First-principles data

We ran SevenNet-0 (machine-learned potential) on Cu substituting for Fe (site 1 of 2) in Fe3Ni (space group I4/mmm) (1 in 27) and found that its energy of substitution is 0.5 eV. When In substituting for Hf in Hf3Zn3N (space group Fd-3m) (1 in 12) is calculated with GGA-PBEsol, the energy of substitution is 2.4 eV. When Hg(Ga) in D03 Fe3Ga (1 in 8) is calculated with MACE-MPA-0 (machine-learned potential), the energy of substitution is 2.1 eV. We ran HSE06 on Si substituting for Al in TiCu3Al2 (space group P63/mmc) (1 in 12) (remark: doubtful: it includes the strain energy of another functional's geometry) and found that its energy of substitution is 0.2 eV. We ran HSE06 on Al(In) (site 4 of 4) in orthorhombic In6P5As (space group Pmm2) (1 in 12) (remark: doubtful: it includes the strain energy of another functional's geometry) and found that its energy of substitution is -0.7 eV. When Pb(Bi) in monoclinic Ti4MoBi (space group C2/m) (1 in 6) is calculated with r2SCAN+rVV10+SOC (remark: doubtful: it includes the strain energy of another functional's geometry), the energy of substitution is 0.0 eV. When Ga substituting for Ge in Y2CdGe2 (space group P4/mbm) (1 in 12) is calculated with LDA (remark: doubtful: it includes the strain energy of another functional's geometry), the energy of substitution is 0.3 eV. We ran r2SCAN+rVV10 on Co(S) (site 3 of 8) in monoclinic AsS2 (space group P21) (1 in 16) and found that its energy of substitution is 1.5 eV.